Computed values

formula, symmetry, case, method, result
WMoN, R3m, -, PBEsol, electrical resistivity at 300 K 31.8 uOhm cm
Al3PSb2, No. 119, -, PBEsol, bulk modulus B0 62 GPa
B4C3, No. 166, -, PBEsol, average volume per atom 6.3 A^3/atom
V4C3H, No. 166, -, r2SCAN, magnetic moment 0.00 Bohr magnetons per atom
gamma-titanium aluminide, No. 123, "biaxial ε∥ = -1.5%, (001) plane", r2SCAN, density of electronic states g(E) within roughly 0.2 eV on either side of the Fermi level 0.803 states/eV per atom; Fermi velocity averaged over the Fermi surface 4.083 10⁵ m/s; ħω_p (directional average) 5.124 eV; Drude ħω_p (ab-plane component) 5.351 eV; c-axis Drude plasma frequency 4.639 eV; ρ0λ averaged over transport directions 8.877 10⁻¹⁶ Ω m²
UIrSi, Pnma, -, PBEsol, formation energy from the elements -0.69 eV/atom
M'-lutetium tantalate, -, spin polarisation off, r2SCAN, formation energy from the elements -3.52 eV/atom
Ga2AlAs3, P3m1, -, PBE, directionally averaged hole effective mass (harmonic mean) 0.099 m_e
IrRu, No. 187, -, WC, density of electronic states g(E) within roughly 0.2 eV on either side of the Fermi level 0.879 states/eV per atom
TiV2B6, R-3m, -, PBEsol, density of electronic states g(E) within roughly 0.4 eV on either side of the Fermi level 0.343 states/eV per atom; VRH shear modulus G 262.4 GPa; polycrystalline Young's modulus (Hill) 603.2 GPa; highest phonon frequency at q = 0 for the cell used in the calculation 944.4 cm^-1; enthalpy of mixing ΔH_mix from the P6/mmm end members TiB2 and VB2 4.352 meV/atom; ν (Hill average) 0.149
BeNa2I4, No. 4, -, r2SCAN, average volume per atom 36.0 A^3/atom
Bi2SrO6, No. 162, -, PET-OMat-S (machine-learned potential), "frequency of the lowest Γ-point optical mode (negative values denote imaginary frequencies) 81.93 cm^-1; κl,avg (300 K) 4.593 W m-1 K-1; phonon thermal conductivity perpendicular to the c-axis at 300 K 5.437 W m-1 K-1; phonon thermal conductivity along the c-axis at 300 K 2.905 W m-1 K-1; directionally averaged lattice thermal conductivity at 300 K without isotope scattering 4.600 W m-1 K-1"
Rh2MnMo, No. 139, -, r2SCAN, magnetic moment 0.00 Bohr magnetons per atom
Cu6AuPt, No. 225, -, PBEsol, formation energy from the elements -0.11 eV/atom
Na2AcBiO4, C2, -, r2SCAN, density 6.98 g/cm3; energy relative to the most stable decomposition products 44 meV/atom; E_coh 4.56 eV/atom
Al2LaAs2, No. 164, -, PBE, density of electronic states g(E) within roughly 0.2 eV on either side of the Fermi level 0.606 states/eV per atom